Calculations on the calcium titanium oxide CaTi₂O₅ (Cmcm) with HSEsol yield a unit cell volume of 363.5 Å³ and a number of formula units Z of 4.

Calculations on In3O (I4/mmm) with r²SCAN yield a volume of the unit cell of 1445 Å³ and a number of atoms in the cell of 64.

Calculations on the niobium phosphide NbP (P6̄m2) with GGA-PBE yield a unit-cell volume of 32.03 Å³, a number of atoms in the cell of 2 and a volume per atom of 16.01 Å³.

With r²SCAN, we obtain for InAu2SnBi (C2/m) a cell volume of 506.4 Å³ and a number of formula units Z of 4.

With GGA-PBEsol, we obtain for Pb₃ZrTiSnO₉ (Pm) a cell volume of 203.4 Å³ and a number of formula units Z of 1.

Calculations on CsPb₆ intermetallic (Fm3̄) with r²SCAN yield a cell volume V of 2852 Å³ and a number of atoms in the cell of 56.

With rev-vdW-DF2, we obtain for Ga₂Sb₂S (P6̄m2) a conventional cell volume (Z = 1) of 152.9 Å³.

With rev-vdW-DF2, we obtain for Ga₂Al₂P₃N (R3m) a volume of the conventional unit cell (hexagonal axes, 24 atoms) of 436.9 Å³ and a volume per atom of 18.20 Å³.